According to r2SCAN+rVV10, glassy IWO (In:W = 88:12) (remark: a learned potential made the glass; this method failed its lab check; its conductivities tend to be low) has a κ_AF(600 K) of 0.825 W/(m·K).
According to r2SCAN+rVV10, glassy silicon titanium lanthanum strontium oxide (Si0.5Ti0.25La0.16Sr0.09O1.83) (remark: a learned potential made the glass; this method failed its lab check; its conductivities tend to be low) has a κ_AF(600 K) of 0.866 W/(m·K).
At the r2SCAN+rVV10 level, glassy Al26.9La17.9O30.9N24.3 (remark: a learned potential made the glass; this method failed its lab check; its conductivities tend to be low) shows a κ_AF(100 K) of 0.356 W/(m·K), a κ_AF(150 K) of 0.521 W/(m·K), a κ_AF(200 K) of 0.645 W/(m·K), a κ_AF(250 K) of 0.734 W/(m·K), a κ_AF(400 K) of 0.878 W/(m·K) and a κ_AF(500 K) of 0.923 W/(m·K).
At the r2SCAN+rVV10 level, amorphous Si54C46 at 2.253 g/cm³ (remark: a learned potential made the glass; this method failed its lab check; its conductivities tend to be low) shows a κ_AF(600 K) of 1.04 W/(m·K).
According to r2SCAN+rVV10, glassy As-Se-Ge (33 at.% Se and 29 at.% Ge, balance As) (remark: a learned potential made the glass; this method failed its lab check; its conductivities tend to be low) has a κ_AF(100 K) of 0.168 W/(m·K), a κ_AF(150 K) of 0.180 W/(m·K), a κ_AF(200 K) of 0.186 W/(m·K), a κ_AF(250 K) of 0.189 W/(m·K), a κ_AF(400 K) of 0.192 W/(m·K) and a κ_AF(500 K) of 0.192 W/(m·K).
According to r2SCAN+rVV10, glassy Ge-S-Te (35 at.% S and 15 at.% Te, balance Ge) (remark: a learned potential made the glass; this method failed its lab check; its conductivities tend to be low) has a κ_AF(100 K) of 0.179 W/(m·K), a κ_AF(150 K) of 0.196 W/(m·K), a κ_AF(200 K) of 0.203 W/(m·K), a κ_AF(250 K) of 0.207 W/(m·K), a κ_AF(400 K) of 0.211 W/(m·K) and a κ_AF(500 K) of 0.213 W/(m·K).
According to r2SCAN+rVV10, amorphous Si84Na16 oxide (remark: a learned potential made the glass; this method failed its lab check; its conductivities tend to be low) has a κ_AF(100 K) of 0.464 W/(m·K), a κ_AF(150 K) of 0.638 W/(m·K), a κ_AF(200 K) of 0.758 W/(m·K), a κ_AF(250 K) of 0.844 W/(m·K), a κ_AF(400 K) of 0.997 W/(m·K) and a κ_AF(500 K) of 1.05 W/(m·K).
According to r2SCAN+rVV10, glassy Al29.7Mg11.2Ca7.8O27.2N24.1 (remark: a learned potential made the glass; this method failed its lab check; its conductivities tend to be low) has a κ_AF(600 K) of 1.55 W/(m·K).
According to r2SCAN+rVV10, glassy S-As-In (27 at.% As and 15 at.% In, balance S) (remark: a learned potential made the glass; this method failed its lab check; its conductivities tend to be low) has a κ_AF(100 K) of 0.171 W/(m·K), a κ_AF(150 K) of 0.194 W/(m·K), a κ_AF(200 K) of 0.205 W/(m·K), a κ_AF(250 K) of 0.212 W/(m·K), a κ_AF(400 K) of 0.220 W/(m·K) and a κ_AF(500 K) of 0.222 W/(m·K).
According to r2SCAN+rVV10, glassy aluminum strontium silicon oxide (Al0.64Sr0.27Si0.09O1.41) (remark: a learned potential made the glass; this method failed its lab check; its conductivities tend to be low) has a κ_AF(600 K) of 1.03 W/(m·K).
According to r2SCAN+rVV10, amorphous Zr48Si26Hf17La9 oxide (remark: a learned potential made the glass; this method failed its lab check; its conductivities tend to be low) has a κ_AF(100 K) of 0.399 W/(m·K), a κ_AF(150 K) of 0.556 W/(m·K), a κ_AF(200 K) of 0.669 W/(m·K), a κ_AF(250 K) of 0.749 W/(m·K), a κ_AF(400 K) of 0.880 W/(m·K) and a κ_AF(500 K) of 0.921 W/(m·K).
At the r2SCAN+rVV10 level, amorphous Ta50Zr30La20 oxide (remark: a learned potential made the glass; this method failed its lab check; its conductivities tend to be low) shows a κ_AF(600 K) of 0.887 W/(m·K).
At the r2SCAN+rVV10 level, amorphous 58.6Ta₂O₅-13.8Al₂O₃-27.6ZrO₂ (mol%) (remark: a learned potential made the glass; this method failed its lab check; its conductivities tend to be low) shows a κ_AF(600 K) of 0.904 W/(m·K).
According to r2SCAN+rVV10, glassy Si24.1O62Sr13.9 (remark: a learned potential made the glass; this method failed its lab check; its conductivities tend to be low) has a κ_AF(600 K) of 0.719 W/(m·K).
At the r2SCAN+rVV10 level, glassy Se-Ge-Si (36 at.% Ge and 14 at.% Si, balance Se) (remark: a learned potential made the glass; this method failed its lab check; its conductivities tend to be low) shows a κ_AF(100 K) of 0.164 W/(m·K), a κ_AF(150 K) of 0.177 W/(m·K), a κ_AF(200 K) of 0.182 W/(m·K), a κ_AF(250 K) of 0.185 W/(m·K), a κ_AF(400 K) of 0.188 W/(m·K) and a κ_AF(500 K) of 0.189 W/(m·K).
According to r2SCAN+rVV10, glassy titanium zirconium niobium oxide (Ti0.38Zr0.33Nb0.29O2.145) (remark: a learned potential made the glass; this method failed its lab check; its conductivities tend to be low) has a κ_AF(600 K) of 1.21 W/(m·K).
According to r2SCAN+rVV10, amorphous Si51Sr34Al15 oxide (remark: a learned potential made the glass; this method failed its lab check; its conductivities tend to be low) has a κ_AF(100 K) of 0.375 W/(m·K), a κ_AF(150 K) of 0.490 W/(m·K), a κ_AF(200 K) of 0.568 W/(m·K), a κ_AF(250 K) of 0.624 W/(m·K), a κ_AF(400 K) of 0.724 W/(m·K) and a κ_AF(500 K) of 0.760 W/(m·K).
According to r2SCAN+rVV10, glassy indium silicon gallium tin oxide (In0.41Si0.24Ga0.22Sn0.13O1.685) (remark: a learned potential made the glass; this method failed its lab check; its conductivities tend to be low) has a κ_AF(100 K) of 0.391 W/(m·K), a κ_AF(150 K) of 0.503 W/(m·K), a κ_AF(200 K) of 0.577 W/(m·K), a κ_AF(250 K) of 0.627 W/(m·K), a κ_AF(400 K) of 0.706 W/(m·K) and a κ_AF(500 K) of 0.731 W/(m·K).
At the r2SCAN+rVV10 level, glassy Si23.7Ba10.1La5.1O53.2N7.9 (remark: a learned potential made the glass; this method failed its lab check; its conductivities tend to be low) shows a κ_AF(600 K) of 0.660 W/(m·K).
According to r2SCAN+rVV10, glassy tantalum tellurium oxide (Ta0.74Te0.26O2.37) (remark: a learned potential made the glass; this method failed its lab check; its conductivities tend to be low) has a κ_AF(100 K) of 0.320 W/(m·K), a κ_AF(150 K) of 0.425 W/(m·K), a κ_AF(200 K) of 0.500 W/(m·K), a κ_AF(250 K) of 0.555 W/(m·K), a κ_AF(400 K) of 0.650 W/(m·K) and a κ_AF(500 K) of 0.681 W/(m·K).
According to r2SCAN+rVV10, glassy lanthanum aluminum titanium niobium oxide (La0.59Al0.22Ti0.11Nb0.08O1.635) (remark: a learned potential made the glass; this method failed its lab check; its conductivities tend to be low) has a κ_AF(600 K) of 0.864 W/(m·K).
At the r2SCAN+rVV10 level, glassy (Zr0.39Ti0.35Si0.26)O2 (remark: a learned potential made the glass; this method failed its lab check; its conductivities tend to be low) shows a κ_AF(100 K) of 0.451 W/(m·K), a κ_AF(150 K) of 0.637 W/(m·K), a κ_AF(200 K) of 0.772 W/(m·K), a κ_AF(250 K) of 0.869 W/(m·K), a κ_AF(400 K) of 1.03 W/(m·K) and a κ_AF(500 K) of 1.09 W/(m·K).
According to r2SCAN+rVV10, glassy SiC0.754 (density 2.589 g/cm³) (remark: a learned potential made the glass; this method failed its lab check; its conductivities tend to be low) has a κ_AF(100 K) of 0.465 W/(m·K), a κ_AF(150 K) of 0.716 W/(m·K), a κ_AF(200 K) of 0.887 W/(m·K), a κ_AF(250 K) of 1.00 W/(m·K), a κ_AF(400 K) of 1.18 W/(m·K) and a κ_AF(500 K) of 1.23 W/(m·K).
According to r2SCAN+rVV10, glassy Te-S-Ge-Ag (20 at.% S, 9 at.% Ge and 5 at.% Ag, balance Te) (remark: a learned potential made the glass; this method failed its lab check; its conductivities tend to be low) has a κ_AF(100 K) of 0.135 W/(m·K), a κ_AF(150 K) of 0.141 W/(m·K), a κ_AF(200 K) of 0.143 W/(m·K), a κ_AF(250 K) of 0.144 W/(m·K), a κ_AF(400 K) of 0.145 W/(m·K) and a κ_AF(500 K) of 0.145 W/(m·K).